FeAu<sub>5</sub>Ag<sub>2</sub> in #139
functional: r2SCAN+rVV10
remark: without LO-TO splitting
highest Γ-point phonon frequency: 169 cm-1

BaCuAuGe2 in I-4m2
functional: DFT (r2SCAN)
absorption cross section per unit volume of a small sphere in water from 400 to 700 nm: 16 μm²/μm³
absorption cross section per unit volume of a small sphere in water from 700 to 1350 nm: 10 μm²/μm³

CaAl<sub>2</sub>P<sub>2</sub> in #194
functional: DFT (r2SCAN)
strongest IR peak position: 361 cm-1
highest infrared intensity among the vibrational modes: 1821 km/mol
total infrared intensity: 2805 km/mol
largest ω<sub>LO</sub> among the polar modes: 424 cm-1

VMoSi<sub>4</sub> in #12
functional: DFT (r2SCAN)
formation enthalpy: -0.43 eV per atom

CsYGeSe<sub>3</sub> in #11
functional: r2SCAN+rVV10
electron effective mass m<sub>e</sub>* along the b direction: 0.16 mₑ
electron effective mass at 4° from the a axis: 2.2 mₑ
m<sub>e</sub>* at 4° from the ab-plane normal: 26 mₑ

InTe in #187, at T = 300 K
functional: r2SCAN+rVV10
frequency ω at which the normalized cumulative κ<sub>L</sub> of 100 nm grains reaches 50%: 38 cm-1
frequency ω at which the normalized cumulative κ<sub>L</sub> of 100 nm grains reaches 90%: 64 cm-1

CoMn<sub>3</sub>O<sub>8</sub> in #186, at T = 600 K
functional: r2SCAN+U
intragrain lattice thermal conductivity along a for a grain size of 100 nm: 8.8 W m⁻¹ K⁻¹
lattice thermal conductivity along the b axis within a single 100 nm grain: 8.8 W m⁻¹ K⁻¹
κ<sub>L</sub> along c in a single 100 nm grain: 7.8 W m⁻¹ K⁻¹

CdAlCl<sub>4</sub> in #2, 2D form, layer count 2
functional: r2SCAN+D3(BJ)
cleaving energy: 0.17 J/m²

Zr<sub>6</sub>InBi<sub>2</sub> in #189
functional: DFT (r2SCAN)
D(E<sub>F</sub>) with spin-orbit interaction: 0.35 per eV per atom

TaNbSi<sub>2</sub>N<sub>6</sub> in #14
functional: DFT (r2SCAN)
calculated density: 6.19 g/cc
decomposition energy (negative if stable): 101 meV per atom
cohesive energy: 6.37 eV per atom

AgInTeS in #24
functional: r2SCAN+rVV10
average Bader volume of Ag: 23.5 Å^3
average Bader volume of In: 21.7 Å^3
average Bader volume of Te: 40.0 Å^3
average Bader volume of S: 28.4 Å^3

SrHf(BO<sub>3</sub>)<sub>2</sub> in #148
functional: DFT (r2SCAN)
m<sub>h</sub> (∥ ab): 1.8 mₑ
effective hole mass along the crystallographic c axis: 4.2 mₑ